Computed values

monoclinic Cs3YF7 [Cm]
functional: r²SCAN
number of electrons in occupied 5p states per Cs atom: 5.9
centroid of the occupied Cs 5p PDOS (E_VBM = 0): -4.70 eV
number of electrons in occupied 4d states per Y atom: 1.0
centroid of the occupied Y 4d PDOS (E_VBM = 0): -1.45 eV
number of electrons in occupied 2p states per F atom: 5.6
centroid of the occupied F 2p PDOS (E_VBM = 0): -1.04 eV

triclinic Ca4HfN4 [P-1]
functional: r²SCAN
number of electrons in occupied 5d states per Hf atom: 2.4
centroid of the occupied Hf 5d PDOS (E_VBM = 0): -1.83 eV
number of electrons in occupied 2p states per N atom: 4.6
centroid of the occupied N 2p PDOS (E_VBM = 0): -1.24 eV

tetragonal CrFeCo14 [P4/mmm]
functional: r²SCAN
number of electrons in occupied 3d states per Cr atom: 5.1
barycentre of the filled part of the Cr 3d band referenced to the Fermi energy: -3.07 eV
number of electrons in occupied 3d states per Fe atom: 6.7
barycentre of the filled part of the Fe 3d band referenced to the Fermi energy: -3.25 eV
number of electrons in occupied 3d states per Co atom: 7.8
barycentre of the filled part of the Co 3d band referenced to the Fermi energy: -2.94 eV

cubic Hf3Zn3N [Fd-3m]
functional: r²SCAN
number of electrons in occupied 5d states per Hf atom: 3.2
barycentre of the filled part of the Hf 5d band referenced to the Fermi energy: -2.44 eV
number of electrons in occupied 3d states per Zn atom: 9.9
barycentre of the filled part of the Zn 3d band referenced to the Fermi energy: -7.50 eV
number of electrons in occupied 2p states per N atom: 4.1
barycentre of the filled part of the N 2p band referenced to the Fermi energy: -5.39 eV